Simulation summary

At the r2SCAN+rVV10 level, In₂MnF₆ (No. 2) shows a net spin moment of 0.0 μB/atom. According to DFT-HSE06, SrCuS2O6 (P21) (remark: the magnetic order is undecided) has a net spin moment of 0.1 μB/atom. At the r2SCAN+rVV10 level, Th₅As₄Te (No. 12) shows a net spin moment of 0.0 μB/atom. At the DFT-r2SCAN level, Ir₂RhCa₂ (No. 71) shows a net spin moment of 0.0 μB/atom. At the r2SCAN+U level, MnSbO₄ (No. 65) shows a net spin moment of 0.0 μB/atom. At the DFT-r2SCAN level, AlF (No. 143) shows a net spin moment of 0.0 μB/atom. According to DFT-r2SCAN, V₂Hf₃Ge₃ (No. 193) has a net spin moment of 0.0 μB/atom. According to DFT-r2SCAN, Sr2Cu2IrO5 (C2/m) (remark: the magnetic order is undecided) has a net spin moment of 0.0 μB/atom. At the DFT-r2SCAN level, CoFe₂B₂ (No. 71) (P = 5 GPa) shows a net spin moment of 1.0 μB/atom. At the r2SCAN+U level, Ba2CoReO6 (Fm-3m) shows a net spin moment of 0.2 μB/atom. At the r2SCAN+U level, TiFr₃F₆ (No. 71) shows a net spin moment of 0.1 μB/atom. At the r2SCAN+U level, NpIn₂CdCl₈ (No. 10) shows a net spin moment of 0.0 μB/atom. At the DFT-r2SCAN level, Pt₂Pd₃Rh (No. 123) shows a net spin moment of 0.5 μB/atom. According to DFT-r2SCAN, Ti₁₂Bi₁₅CaO₄₈ (No. 1) has a net spin moment of 0.0 μB/atom. According to DFT-r2SCAN, UCdPbO₆ (No. 51) has a net spin moment of 0.0 μB/atom. At the WC level, In₂Ni₅Co (No. 139) shows a net spin moment of 0.3 μB/atom.